First-principles data

r2SCAN gives perovskite rubidium calcium hydride a unit cell volume (Z = 1) of 92.27 Å³.